DFT results

trigonal Ca₃ZnGe₅O₁₄ (space group No. 150) by r²SCAN => Raman shift Δν̃ of the most intense peak 564 1/cm, percentage of the total Raman spectral area in the strongest line 21, absolute Raman efficiency of the dominant peak 83 ×10⁻⁹ per cm per sr, total Raman scattering efficiency 390 ×10⁻⁹ per cm per sr, average ion-clamped dielectric constant 3.36